Calculated properties

According to Boltzmann equation in the hybrid HSE06, rutile tin dioxide in P4$_2$/mnm (temperature: 300) has a HSE06-BTE ⟨κ$_l$⟩ at 300 K of 46.91 W/(m·K), a phonon thermal conductivity κ$_{ph}$ in the direction where it is lowest, from the Boltzmann equation with HSE06 at 300 K of 39.72 W/(m·K), a ratio of κ$_L$ along the most conductive direction to that along the least conductive at 300 K (Boltzmann transport, HSE06) of 1.54, an average phonon linewidth-to-frequency ratio at 300 K from the Boltzmann transport equation with HSE06 of 0.69 % and a HSE06 BTE fraction of phonon thermal conductivity arising from intermode tunneling at 300 K of 0.36 %. As measured, it has a thermal conductivity of 30.3 W/(m K) (ceramic, 311 K, 98% SnO2, bulk density 6.62 g/cm3).